Computed values

* monoclinic BaCu5S4 in Cm: r²SCAN mass per unit volume 5.39 g/cm³, formation energy with respect to competing phases 20 meV/atom, cohesion energy 4.01 eV/atom, electronic DOS g(EF) 0.41 per eV per atom
* half-Heusler UPtSn: r²SCAN mass per unit volume 12.38 g/cm³, formation energy with respect to competing phases -44 meV/atom, cohesion energy 5.57 eV/atom, electronic DOS g(EF) 0.31 per eV per atom
* hexagonal LaPd2Al3 in P6/mmm: r²SCAN+rVV10 mass per unit volume 6.50 g/cm³, formation energy with respect to competing phases -50 meV/atom, cohesion energy 4.93 eV/atom, electronic DOS g(EF) 0.42 per eV per atom
* Li3Au in Fm-3m, -1.5% uniaxial strain along [001]: r²SCAN mass per unit volume 5.915 g/cm³, mean NN distance 2.708 Å, shortest center-to-vertex distance in the Li coordination polyhedron 2.708 Å, distance from lithium to the furthest atom in its first coordination sphere 2.708 Å, mean ε_trans 0.688 %